Calculated properties

PET-MAD-S 1.6 (machine-learned potential) gives Ti3TaAl2C2 [P3m1] an E_form of -0.79 eV per atom.
r2SCAN+U predicts that Mn17Fe13O40 [P-1] has an E_form of -1.90 eV per atom.